- Ba2Ca12Ga7 (space group P-6): r2SCAN total magnetic moment per atom 0.00 μB per atom
- KMn4As3 (space group P4/mmm): r2SCAN total magnetic moment per atom 0.00 μB per atom
- CdZn4O5 (space group I-4m2): r2SCAN total magnetic moment per atom 0.00 μB per atom
- Zn3Mn2O7 (space group Cmc21): r²SCAN+U total magnetic moment per atom 0.50 μB per atom
- NiTe2O5 (space group Pnma): r²SCAN+U total magnetic moment per atom 0.00 μB per atom
- WMo2Fe (space group Cmm2): r2SCAN total magnetic moment per atom 0.00 μB per atom
- Cs3CaCe3S8 (space group R-3m): r²SCAN+rVV10 total magnetic moment per atom 0.00 μB per atom
- Ba3Tc2O7 (space group I4/mmm): r2SCAN total magnetic moment per atom 0.00 μB per atom
- InTi2RuO5 (space group P-1): r²SCAN+U total magnetic moment per atom 0.00 μB per atom
- EuPt2Si2 (space group I4/mmm): r2SCAN total magnetic moment per atom 0.00 μB per atom
- Ti4Cr2SiC5 (space group P63/mmc): r2SCAN total magnetic moment per atom 0.33 μB per atom
- Ra2NiCoS4 (space group P4mm): r2SCAN total magnetic moment per atom 0.00 μB per atom
- ThO2 (space group Fm-3m): r²SCAN+rVV10 total magnetic moment per atom 0.00 μB per atom
- CuMg(SO4)2 (space group P21/c): r2SCAN total magnetic moment per atom 0.00 μB per atom
- Fe7Mo6 mu phase: HSE12 total magnetic moment per atom 1.54 μB per atom
- UHfSnS6 (space group P-31c): r²SCAN+rVV10 total magnetic moment per atom 0.00 μB per atom